First-principles data

AgSn (space group P6_3/mmc)
functional: PBEsol
volume of the unit cell (4 atoms): 89.92 Å³